Simulation summary

compound; space group; theory; result
La3Rh2Sn7; #65; r2SCAN; "Bader partial charge averaged over La sites 1.45 e; Bader partial charge averaged over Rh sites -1.10 e; Bader partial charge averaged over Sn sites -0.31 e"
HoOF; R-3m; r2SCAN; "Bader partial charge averaged over Ho sites 2.25 e; Bader partial charge averaged over O sites -1.41 e; Bader partial charge averaged over F sites -0.84 e"
HoSn2Zn; #129; r2SCAN; "Bader partial charge averaged over Ho sites 1.45 e; Bader partial charge averaged over Zn sites -0.19 e; Bader partial charge averaged over Sn sites -0.63 e"
O8RuS2; #12; r2SCAN+rVV10; "Bader partial charge averaged over Ru sites 1.93 e; Bader partial charge averaged over S sites 3.97 e; Bader partial charge averaged over O sites -1.23 e"
Ba2Pt4CuZn3; P-4m2; r2SCAN; "Bader partial charge averaged over Ba sites 1.31 e; Bader partial charge averaged over Pt sites -0.97 e; Bader partial charge averaged over Cu sites 0.12 e; Bader partial charge averaged over Zn sites 0.38 e"
Cd2Fr2STe2; #12; r2SCAN+rVV10; "Bader partial charge averaged over Fr sites 0.78 e; Bader partial charge averaged over Cd sites 0.67 e; Bader partial charge averaged over Te sites -0.87 e; Bader partial charge averaged over S sites -1.17 e"
MnGa2S4; I-42m; r2SCAN; "Bader partial charge averaged over Mn sites 1.23 e; Bader partial charge averaged over Ga sites 1.32 e; Bader partial charge averaged over S sites -0.97 e"
Ca2GaIn; #123; r2SCAN; "Bader partial charge averaged over Ca sites 1.31 e; Bader partial charge averaged over In sites -1.32 e; Bader partial charge averaged over Ga sites -1.29 e"
Ni2RhTa2; #127; r2SCAN; "Bader partial charge averaged over Ta sites 1.43 e; Bader partial charge averaged over Ni sites -0.99 e; Bader partial charge averaged over Rh sites -0.88 e"
Cr2MnNSn; #123; r2SCAN; "Bader partial charge averaged over Cr sites 0.85 e; Bader partial charge averaged over Mn sites 0.82 e; Bader partial charge averaged over Sn sites -0.80 e; Bader partial charge averaged over N sites -1.71 e"
GaNaO3Rb2; #12; r2SCAN; "Bader partial charge averaged over Rb sites 0.82 e; Bader partial charge averaged over Na sites 0.86 e; Bader partial charge averaged over Ga sites 1.79 e; Bader partial charge averaged over O sites -1.43 e"
Zn8Zr; #139; r2SCAN; "Bader partial charge averaged over Zr sites 1.29 e; Bader partial charge averaged over Zn sites -0.16 e"
BBa2Ge2Ir2; #12; r2SCAN; "Bader partial charge averaged over Ba sites 1.29 e; Bader partial charge averaged over Ir sites -1.17 e; Bader partial charge averaged over Ge sites -0.22 e; Bader partial charge averaged over B sites 0.21 e"
FePt2V; #123; r2SCAN; "Bader partial charge averaged over V sites 1.17 e; Bader partial charge averaged over Fe sites 0.70 e; Bader partial charge averaged over Pt sites -0.94 e"
CoCs2S4Ti; #70; r2SCAN+rVV10; "Bader partial charge averaged over Cs sites 0.83 e; Bader partial charge averaged over Co sites 0.85 e; Bader partial charge averaged over Ti sites 1.73 e; Bader partial charge averaged over S sites -1.06 e"
Au3RhZn4; #123; r2SCAN; "Bader partial charge averaged over Rh sites -0.52 e; Bader partial charge averaged over Au sites -0.60 e; Bader partial charge averaged over Zn sites 0.58 e"
CoPd3Sc4; #123; r2SCAN; "Bader partial charge averaged over Sc sites 1.55 e; Bader partial charge averaged over Co sites -1.49 e; Bader partial charge averaged over Pd sites -1.57 e"
GdK2O8P2Rb; #164; r2SCAN; "Bader partial charge averaged over Rb sites 0.89 e; Bader partial charge averaged over K sites 0.87 e; Bader partial charge averaged over Gd sites 2.26 e; Bader partial charge averaged over P sites 3.86 e; Bader partial charge averaged over O sites -1.58 e"
Mg2Mn3S8Ti; #12; r2SCAN; "Bader partial charge averaged over Mg sites 1.68 e; Bader partial charge averaged over Mn sites 1.35 e; Bader partial charge averaged over Ti sites 1.90 e; Bader partial charge averaged over S sites -1.16 e"
CaCuS3Sc; #11; r2SCAN; "Bader partial charge averaged over Ca sites 1.54 e; Bader partial charge averaged over Cu sites 0.39 e; Bader partial charge averaged over Sc sites 1.86 e; Bader partial charge averaged over S sites -1.26 e"
CaNiZn; #12; r2SCAN; "Bader partial charge averaged over Ca sites 1.33 e; Bader partial charge averaged over Ni sites -0.81 e; Bader partial charge averaged over Zn sites -0.52 e"
BiS3Sc6; #11; r2SCAN; "Bader partial charge averaged over Bi sites -1.66 e; Bader partial charge averaged over Sc sites 1.17 e; Bader partial charge averaged over S sites -1.79 e"
O4SSr; #63; r2SCAN; "Bader partial charge averaged over Sr sites 1.72 e; Bader partial charge averaged over S sites 4.09 e; Bader partial charge averaged over O sites -1.45 e"
Fr2CeCl6; P-3m1; r2SCAN+U; "Bader partial charge averaged over Fr sites 0.90 e; Bader partial charge averaged over Ce sites 2.23 e; Bader partial charge averaged over Cl sites -0.67 e"
As3GaLa2Pt4; #115; r2SCAN; "Bader partial charge averaged over La sites 1.66 e; Bader partial charge averaged over Pt sites -0.88 e; Bader partial charge averaged over Ga sites 0.49 e; Bader partial charge averaged over As sites -0.10 e"
C2CrY; #194; r2SCAN; "Bader partial charge averaged over Y sites 1.72 e; Bader partial charge averaged over Cr sites 1.01 e; Bader partial charge averaged over C sites -1.36 e"
Ba2LiO6Pu; #225; r2SCAN+U; "Bader partial charge averaged over Li sites 0.91 e; Bader partial charge averaged over Ba sites 1.62 e; Bader partial charge averaged over Pu sites 2.65 e; Bader partial charge averaged over O sites -1.13 e"
Gd5Rh3; #193; r2SCAN; "Bader partial charge averaged over Gd sites 1.20 e; Bader partial charge averaged over Rh sites -2.00 e"
Ag2Al2In; #127; r2SCAN; "Bader partial charge averaged over Ag sites -0.85 e; Bader partial charge averaged over In sites 0.23 e; Bader partial charge averaged over Al sites 0.74 e"
Ag6ScZn8; #148; r2SCAN; "Bader partial charge averaged over Sc sites 1.58 e; Bader partial charge averaged over Ag sites -0.30 e; Bader partial charge averaged over Zn sites 0.03 e"
Cu2O8Ru3; #12; r2SCAN+U; "Bader partial charge averaged over Cu sites 1.18 e; Bader partial charge averaged over Ru sites 1.80 e; Bader partial charge averaged over O sites -0.97 e"
C14H15NO; Pc; r2SCAN+rVV10; "Bader partial charge averaged over C sites 0.04 e; Bader partial charge averaged over H sites 0.13 e; Bader partial charge averaged over O sites -1.24 e; Bader partial charge averaged over N sites -1.23 e"